{"formula": "Cd3PFI2", "sg": "#6", "xc": "AM05", "average volume per atom [Å3/atom]": 33}